Ni3Cd3Se4 (space group Pm); PET-OMat-S (machine-learned potential); cell volume: 218.7 Å³; number of formula units Z: 1
HfRhPdIn (space group F-43m); DFT-r2SCAN; cell volume (16 atoms): 274.1 Å³